First-principles data

## Au₄Sb [Imma]
r²SCAN results
energy above hull: 136 meV/atom
cohesive energy: 3.13 eV/atom
states at Fermi level: 0.30 per eV per atom
unenhanced Sommerfeld coefficient: 3.55 mJ/(mol K²)
density: 15.57 g/cm³
formation energy with spin-orbit coupling: 0.132 eV/atom

## O₁₂P₃TeTi [R3c]
r²SCAN results
energy above hull: 53 meV/atom
cohesive energy: 5.21 eV/atom
states at Fermi level: 0.09 per eV per atom
unenhanced Sommerfeld coefficient: 3.4 mJ/(mol K²)
density: 3.22 g/cm³
formation energy with spin-orbit coupling: -2.196 eV/atom